Computed values

Calculations on Au2GaInO6 in C2/c with DFT (r2SCAN) yield a B/G of 2.65, a longitudinal elastic wave velocity (vl) of 5.06 km/s, a shear wave velocity of 2.53 km/s, a mean sound speed of 2.84 km/s, a Debye temperature of 370 K and a minimum lattice thermal conductivity of 1.1 W/(m·K).